MACE-MPA-0 (machine-learned potential) gives Co₂NiAl intermetallic (P4/mmm) a cell volume V (Z = 1) of 45.35 Å³.
GFN1-xTB (tight binding) gives In2Ga2AlP5 (Imm2) a cell volume (20 atoms) of 468.7 Å³ and a volume per atom of 23.44 Å³.